DFT results

| formula | symmetry | functional | result | experiment |
|---|---|---|---|---|
| copper gallium oxide CuGa3O5 | P-6m2 | r2SCAN meta-GGA | calculated density 6.10 g cm⁻³; cohesion energy 4.72 eV per atom | - |
| Zr-Co compound ZrCo2 | R-3m | r2SCAN meta-GGA | calculated density 8.27 g cm⁻³; ΔE vs. competing phases 43 meV atom⁻¹; cohesion energy 5.25 eV per atom; total DOS at the Fermi energy 0.84 per eV per atom | ZrCo2 (Fd-3m): density = 8.46 g/cm³ |
| LiCo2O3 | P-1 | r²SCAN+U | calculated density 5.27 g cm⁻³ | - |
| tungsten osmium boride W2OsB2 | Immm | r2SCAN meta-GGA | calculated density 17.05 g cm⁻³; ΔE vs. competing phases 69 meV atom⁻¹; cohesion energy 7.52 eV per atom; total DOS at the Fermi energy 0.36 per eV per atom | - |
| U3P2S | P-3m1 | r2SCAN meta-GGA | calculated density 9.82 g cm⁻³; ΔE vs. competing phases 2 meV atom⁻¹; cohesion energy 5.85 eV per atom; total DOS at the Fermi energy 0.47 per eV per atom | - |
| LuScN2 | R-3m | r2SCAN meta-GGA | calculated density 8.35 g cm⁻³; ΔE vs. competing phases 22 meV atom⁻¹; cohesion energy 6.59 eV per atom | - |
| Ca3SiO | Pm-3m | r2SCAN meta-GGA | calculated density 2.64 g cm⁻³; ΔE vs. competing phases -25 meV atom⁻¹; cohesion energy 4.39 eV per atom | - |
| Ge5Sb2Se8 | Cm | r²SCAN+rVV10 | calculated density 5.68 g cm⁻³; ΔE vs. competing phases 47 meV atom⁻¹; cohesion energy 3.38 eV per atom | - |